DFT results

Crystal	Space group	Case	Theory	Remark	Result	expt.
Sr$_2$GaBi$_4$	I4/mmm, tetragonal	-	r2SCAN+rVV10	-	barycentre of the filled part of the Bi 6p band referenced to the Fermi energy -2.27 eV	-
Cr3Mo3Sn2	R-3	on the lattice of V3Mo3Sn2	GGA-PBEsol	-	near-Fermi-level density of states (DOS, window half-width ≈ 0.4 eV) 0.853 states/eV per atom	-
melt-quenched amorphous Hf–Si–O (16.7 at.% Hf, 16.7 at.% Si and 66.7 at.% O)	-	point defect Sn$_\text{Si}$, mean over sites	HSE	this method missed its lab check; a learned potential made the glass	vertical CTL (-2 → -1) vs. VBM 1.60 eV; vertical (Franck–Condon) -2 → -1 transition level below the CBM 4.34 eV	-
NbI$_5$	P$\bar{1}$, triclinic	-	rev-vdW-DF2	-	ΔH$_f$ -0.43 eV per atom	NbI5 (phase not stated): formation enthalpy -270 kJ/mol (298 K)
Cu$_2$ZnSnTe$_2$Se$_2$	Fmm2, orthorhombic	n-type conduction	HSE06 with spin–orbit coupling	-	(PF/τ)_max (300 K, abs(S) ≥ 100 μV/K) 2.2 ×10¹⁰ W/(m K² s); (PF/τ)_max (900 K, abs(S) ≥ 100 μV/K) 14 ×10¹⁰ W/(m K² s)	-
RhSbSe$_4$	C2/m, monoclinic	two-dimensional (2D) nanosheet, 3 layers	PET-MAD-S 1.6+D3(BJ) (machine-learned potential)	-	energy of cleavage 0.40 J m-2	-
(103)-oriented AuSn$_4$ surface	I4$_1$/a, tetragonal	top layer AuSn, then Sn	r²SCAN	-	workfunction 4.28 eV	-
HfNiGa	P$\bar{6}$2c, hexagonal	-	r²SCAN	-	DOS(E$_F$) 0.34 per eV per atom	-